Compound; Symmetry; Functional; Lowest zone-center optical phonon frequency (negative if imaginary) [cm^-1]
Pb2ZrNbO6; R3m; SevenNet-l3i5 (machine-learned potential); -40.81